Calculated properties

[r²SCAN] La5ZnSn2 (I4/mcm), 119Sn Mössbauer spectrum: isomer shift against CaSnO3 or SnO2 (Sn) = 1.95 mm/s, quadrupole splitting (Sn) = 0.96 mm/s, field gradient Vzz (Sn) = 10.0 ×10²¹ V/m², field gradient's asymmetry (Sn) = 0.99
[r²SCAN] CaPd4SnP2 (P4/mmm), 119Sn Mössbauer spectrum: isomer shift against CaSnO3 or SnO2 (Sn) = 1.74 mm/s, quadrupole splitting (Sn) = -0.15 mm/s, field gradient Vzz (Sn) = 1.87 ×10²¹ V/m², field gradient's asymmetry (Sn) = 0.00
[r²SCAN] ScZnSn2 (P4/mmm), 119Sn Mössbauer spectrum: isomer shift against CaSnO3 or SnO2 (Sn) = 2.27 mm/s, quadrupole splitting (Sn) = -1.45 mm/s, field gradient Vzz (Sn) = 17.0 ×10²¹ V/m², field gradient's asymmetry (Sn) = 0.41
[r²SCAN] La10Sn3Te3 (P-62m, #189), 119Sn Mössbauer effect: isomer shift against CaSnO3 or SnO2 (Sn) = 1.86 mm/s, quadrupole splitting (Sn) = -0.54 mm/s, field gradient Vzz (Sn) = 6.10 ×10²¹ V/m², field gradient's asymmetry (Sn) = 0.70